First-principles data

Compound  Space group  System  Method  Remark  Result  lab value
CaAuSn  Imm2  -  PBEsol+SOC  -  phonon energy below which half of the resistivity at 77 K lies 7.2 meV  -
MoMnCo2  #225  -  DFT-r2SCAN  -  electrons per atom (filled shells, Mo 4d) 5.5; band centre from the Fermi level (filled shells, Mo 4d) -3.06 eV; electrons per atom (filled shells, Mn 3d) 5.6; band centre from the Fermi level (filled shells, Mn 3d) -2.81 eV; electrons per atom (filled shells, Co 3d) 7.7; band centre from the Fermi level (filled shells, Co 3d) -2.75 eV  -
B19 MoRh  -  -  vdW-DF3-opt2  -  calculated band gap 0.00 eV  MoRh (phase not stated): band gap = 0 eV (a metal, no gap)
VFePd2  #123  -  DFT-r2SCAN  -  unscreened plasma energy of free electrons 3.61 eV; least unscreened plasma energy over polarisations 3.42 eV; lowest plasmon 10.23 eV; plasmonic quality −ε1/ε2 at 633 nm 0.04; sunlight absorbed by an opaque piece 37 %; daylight through a 10 nm film 12 %  -
K2RaTa2O7  #139  -  DFT-r2SCAN  -  field gradient Vzz (Ta) -10.3 ×10²¹ V/m²; field gradient's asymmetry (Ta) 0.00; quadrupole coupling size (Ta) 787 MHz; highest NQR line (Ta) 169 MHz  -
CuPO3F·2H2O  #14  -  r2SCAN+U+rVV10  -  field gradient Vzz (Cu) -17.7 ×10²¹ V/m²; field gradient's asymmetry (Cu) 0.96; quadrupole coupling size (Cu) 94.1 MHz; highest NQR line (Cu) 53.8 MHz; field gradient Vzz (P) 7.18 ×10²¹ V/m²; field gradient's asymmetry (P) 0.09  -
Sr2Mn2OSe2F2  #139  -  r2SCAN shifted to the HSE06 gap  -  onset of direct absorption at 1 per μm 3.26 eV; calculated onset above band gap 0.51 eV; onset of direct absorption at 10 per μm 3.56 eV; direct absorption at 589 nm 0.00 per μm; efficiency of an ideal solar cell 0.5 μm thick by direct absorption 2.1 %  -
CaMn4O8  #12  -  r2SCAN+U  -  energy above hull 38 meV/atom; density 3.80 g/cm³  -
Ti4PdCu  I422  -  vdW-DF2  -  volume 17.1 Å³ per atom  -
BiInS4  P2/m  -  r2SCAN+rVV10  -  volume 23.3 Å³ per atom  -
NaBH4 (sodium tetrahydridoborate)  #137  -  revPBE+D3  in the model cell's axes, which needn't be the real crystal's  elastic constant C11 47.0 GPa; elastic constant C12 9.7 GPa; elastic constant C13 9.3 GPa; elastic constant C33 52.4 GPa; elastic constant C44 9.4 GPa; elastic constant C66 13.2 GPa  -
La3YO6  #148  -  DFT-r2SCAN  -  elastic constant (C11) 200 GPa; elastic constant (C12) 83.2 GPa; elastic constant (C13) 101 GPa; elastic constant (C33) 155 GPa; elastic constant (C44) 43.6 GPa; elastic constant (C14) -0.8 GPa  -
Pt5GaP  #123  -4.5% uniaxial strain along [110]  DFT-r2SCAN  -  lowest optical phonon at the zone centre (negative if imaginary) 57.81 cm⁻¹  -
Ba2PaN3  #12  -  DFT-r2SCAN  -  distance to the next valence band 0.17 eV  -
SrGaNpO6  #163  -  r2SCAN shifted to the HSE06 gap  -  refractive index at 589 nm (across c) 2.17; refractive index at 589 nm (along c) 2.01  -
PtRuCuAl3  #25  -  DFT-PBEsol  -  density of states within about 0.2 eV of the Fermi level 0.581 states/eV per atom; shear modulus (Hill average) 39.62 GPa; Young's modulus (Hill average) 108.8 GPa; Drude plasma energy (mean over directions) 4.192 eV; resistivity times mean free path, ρλ (mean over directions) 13.54 10⁻¹⁶ Ω m²; Poisson's ratio (Hill average) 0.373  -
CuNb13O33  #12  hole-type charge carriers  HSE06+SOC  The holes are so heavy that they may hop rather than move in bands, which the calculation assumes  Seebeck coefficient at 300 K (doping 1e+18 per cm³) 629 μV/K; Seebeck coefficient at 300 K (doping 1e+19 per cm³) 430 μV/K; Seebeck coefficient at 300 K (doping 1e+20 per cm³) 228 μV/K; Seebeck coefficient at 300 K (doping 1e+21 per cm³) 16 μV/K  -
alpha-trizinc diphosphate  -  -  DFT-r2SCAN  -  electronic permittivity 2.72; ionic permittivity 3.73; refractive index 1.65; birefringence 0.022; reflectance below the gap 0.060; electronic polarisability 14.5 Å³ per formula unit  -
CeTaO4Br  #12  -  DFT-r2SCAN  -  hole mass (along c) 0.41 m_e  -
Ca2Au7Ge  #115  -  DFT-r2SCAN  -  volume 21.1 Å³ per atom  -
Ca2PdH6  #139  -  DFT-r2SCAN  -  mean Bader basin volume (Ca) 12.9 Å³; mean Bader basin volume (Pd) 18.8 Å³; mean Bader basin volume (H) 7.5 Å³  -
La2Rh2Au  #127  -  DFT-r2SCAN  -  electrons per atom (filled shells, Au 5d) 9.6; band centre from the Fermi level (filled shells, Au 5d) -4.66 eV  -
SrCuO  P4/nmm  -  DFT-r2SCAN  -  energy of formation -1.80 eV per atom  -
Si0.1Hf0.9O2/Ga2AsP gate stack  -  -  r2SCAN with hybrid band edges  a learned potential made the glass; this method failed its lab check  electron barrier 1.843 eV; hole barrier 2.821 eV  -
Tl2OsBr6  I4/mmm  -  r2SCAN+rVV10  -  net moment 0.00 μB per atom  -
HfO2 covered by crystalline Os3Ni, with 2 interfacial O atoms per nm²  -  -  r2SCAN with HSE06 band edges  a learned potential made the glass; doubtful  hole barrier 2.945 eV  -
La3NiBi  #62  -  DFT-r2SCAN  -  energy of formation -0.61 eV per atom  -
(110)-oriented Zr4NiZn3 surface  #123  4.6 Å film  DFT-HSE06  -  calculated band gap 0.00 eV  -
O3-type sodium thiochromite  #166  -  DFT-r2SCAN  -  hole mass (in the ab plane) 3.5 m_e; hole mass (along c) 8.5 m_e  -
Cs3PuSb2Te6  #12  -  r2SCAN+rVV10  -  net moment 0.00 μB per atom  -
In16As5Se79 glass  -  -  r2SCAN with HSE06's shift  a learned potential made the glass  refractive index at 1550 nm 2.918  -
ScNiRuIn  #47  -  DFT-r2SCAN  -  states at the Fermi level per eV per atom of its element (Sc 3d) 0.16; states at the Fermi level per eV per atom of its element (Ni 3d) 0.14; states at the Fermi level per eV per atom of its element (Ru 4d) 0.18; states at the Fermi level per eV per atom of its element (In 5s) 0.010; states at the Fermi level per eV per atom of its element (In 5p) 0.12  -